r2SCAN gives Ga1 Mn2 Rh3 (Cmmm) a V/N of 13.8 A^3/atom.
r2SCAN predicts that Ti5WPd4 (P4/mmm) (remark: metallic, and in good metals electrons carry most of the heat) has a ratio of bulk modulus to shear modulus of 4.64, a speed of sound (longitudinal) of 4.86 km/s, a sound velocity v_T (shear mode) of 1.99 km/s, a Debye velocity of 2.25 km/s, a characteristic Debye temperature Θ of 267 K and a minimal lattice thermal conductivity (k_min) of 0.78 W/m·K.
r²SCAN+U predicts that La5NiRe3O16 (P-1) has an E_hull of 16 meV atom⁻¹, a mass per unit volume of 8.09 g/cm³ and a formation energy per atom including spin-orbit coupling of -2.860 eV/atom.
r²SCAN with HSE06 band edges predicts that the point defect v_N in H12 K2 N6 Sn1 (R-3) (in equilibrium with the competing phases the host would decompose into) (remark: further charges may be stable) has a defect formation energy E^f for a mid-gap Fermi level of 0.59 eV.
r2SCAN gives Al7 N8 Y1 (Cm) a m_e* of 0.31 m_0.
r²SCAN+U predicts that Ca8 Fe5 O24 W3 (P-1) has a modulus of rigidity (G) of 84.3 GPa, a Young's modulus of elasticity of 216 GPa, a Poisson's ratio σ of 0.28, a mass per unit volume of 5.53 g/cm³, a modulus of hydrostatic compression of 164 GPa and a universal anisotropy index A^U of 0.08.
r²SCAN with HSE06 band edges predicts that the point defect B_Se in chalcopyrite CuBSe2 (remark: further charges may be stable) has a N_unpaired (q = +1) of 0.00, a N_unpaired (q = -1) of 0.00, a N_unpaired (q = -2) of 1 and a N_unpaired (q = -3) of 0.00.
HSE06 gives Cu6 Fe1 S8 Sn1 (F-43m) a calculated band gap in one spin channel of 1.76 eV.
r2SCAN gives As1 La1 S3 (P2_1/m) an effective electron mass at 5° to the a direction of 0.33 m_0, a m_e*[010] of 0.47 m_0 and an electron effective mass along a direction 5° from the reciprocal axis c* of 1.5 m_0.
r2SCAN predicts that Cu1 Rh1 Sc1 Zr1 (F-43m) has a ⟨q_Bader⟩(Sc) of 1.56 e, a ⟨q_Bader⟩(Zr) of 1.48 e, a ⟨q_Bader⟩(Rh) of -2.00 e and a ⟨q_Bader⟩(Cu) of -1.04 e.
r2SCAN gives CaBi2SnO6 (R3) an elastic stiffness constant C11 of 148 GPa, an elastic stiffness constant C12 of 105 GPa, an elastic stiffness constant C13 of 35.7 GPa, an elastic stiffness constant C33 of 98.8 GPa, an elastic stiffness constant C44 of 31.3 GPa and an elastic stiffness constant C14 of 6.2 GPa.
r2SCAN predicts that the neutral point defect v_Sr in B4 Be2 Ir6 Na1 Sr2 (Fddd) has a change in total supercell magnetisation on introducing a vacancy of 0.00 μ_B.